DFT results

According to diffusion Monte Carlo on cohesion (with LDA's fixed nodes), berlinite (AlPO$_{4}$) has a cohesive energy by diffusion Monte Carlo of 5.91 eV per atom.
According to diffusion Monte Carlo on cohesion (with LDA's fixed nodes), monoclinic Cs$_{7}$(CN)Br$_{6}$ [No. 8] has a cohesive energy by diffusion Monte Carlo of 3.48 eV per atom.